Simulation summary

According to isotropic Eliashberg theory in r²SCAN, cubic MoTc2Ga (Fm-3m) (spin-orbit: if heavy) has a superconducting critical temperature Tc (isotropic Migdal–Eliashberg, r2SCAN, with any spin–orbit coupling correction) of 1.3 K.